First-principles data

Crystal; Symmetry; System; Functional; Result
NbW3SSe7; P3m1; under an applied pressure of 4.5 GPa; LAK; average DOS within approximately ±0.4 eV of the Fermi level 0.205 states/eV per atom
Au-Cu compound Au2Cu; Fmmm; I4/mmm-ordered; r2SCAN meta-GGA; average DOS within approximately ±0.4 eV of the Fermi level 0.272 states/eV per atom
cobalt oxide Co2O; Pnnm; in the Co2N lattice; HSE06 hybrid DFT; "average DOS within approximately ±0.4 eV of the Fermi level 0.179 states/eV per atom; spin polarization P close to the Fermi level -78.52 %; highest spin moment of any atom 2.041 μB"